{"formula": "CsCl-type AlOs", "xc": "optB88-vdW", "volume of the conventional unit cell (Z = 1) [Å³]": 27.52}
{"formula": "trigonal Cr2AgK3O8", "sg": "P-3m1", "xc": "MACE-MPA-0 (machine-learned potential)", "volume of the conventional unit cell [Å³]": 239.8, "number of formula units Z": 1}
{"formula": "rock-salt uranium nitride", "xc": "MACE-MPA-0 (machine-learned potential)", "unit cell volume (Z = 4) [Å³]": 115.4}
{"formula": "trigonal Mg6Ca3Sb2PAs3", "sg": "P31m", "xc": "r2SCAN", "cell volume V (Z = 1) [Å³]": 370.7, "volume per atom [Å³]": 24.72}
{"formula": "NiAs-type CrTe", "sg": "P63/mmc", "xc": "PET-OMat-S (machine-learned potential)", "volume of the unit cell (4 atoms) [Å³]": 93.10}
{"formula": "trigonal GaInN2", "sg": "P3m1", "xc": "PBE", "conventional cell volume [Å³]": 56.34, "number of formula units Z": 1}
{"formula": "tetragonal Au2SiTe4", "sg": "I-42m", "xc": "PBEsol", "volume of the conventional unit cell [Å³]": 401.8, "number of formula units Z": 2, "volume per atom [Å³]": 28.70}
{"formula": "monoclinic K2Cu3ZnP3O12F", "sg": "P2_1/m", "xc": "r2SCAN", "cell volume (Z = 2) [Å³]": 556.2, "volume per atom [Å³]": 12.64}
{"formula": "monoclinic SnNaGeCl5", "sg": "C2/c", "xc": "r2SCAN+rVV10", "conventional cell volume [Å³]": 892.2, "number of formula units Z": 4}
{"formula": "cubic RhZrAs", "sg": "F-43m", "xc": "SCAN", "conventional cell volume (12 atoms) [Å³]": 221.2}
{"formula": "BaIn4Sn3", "sg": "P4/mmm", "xc": "r2SCAN", "unit cell volume [Å³]": 247.3, "number of formula units Z": 1}
{"formula": "tetragonal Y2GeS", "sg": "I4_1/amd", "xc": "r2SCAN", "volume of the conventional unit cell [Å³]": 375.8, "number of formula units Z": 4}
{"formula": "hexagonal Ta3WTe8", "sg": "P-6m2", "xc": "rev-vdW-DF2", "cell volume V [Å³]": 319.0, "number of formula units Z": 1}
{"formula": "FrAg3S2", "sg": "P-3m1", "xc": "PET-MAD-S 1.6 (machine-learned potential)", "remark": "doubtful: it relaxed to a cell whose proportions differ from the given one's by over 8%", "unit cell volume [Å³]": 192.4, "number of formula units Z": 1}
{"formula": "orthorhombic FeMgO2", "sg": "Pmmm", "xc": "SevenNet-l3i5 (machine-learned potential)", "remark": "doubtful", "unit cell volume (Z = 1) [Å³]": 39.44}
{"formula": "tetragonal SiGe5N8", "sg": "I-4", "xc": "LDA", "cell volume V [Å³]": 297.6, "number of formula units Z": 2, "volume per atom [Å³]": 10.63}